Simulation summary

- CsBiSiO4 in P21/m: DFT (r2SCAN) energy offset between the first and second valence bands 0.01 eV
- Rb3Y3TiSe8 in R-3m: r²SCAN+rVV10 energy offset between the first and second valence bands 0.00 eV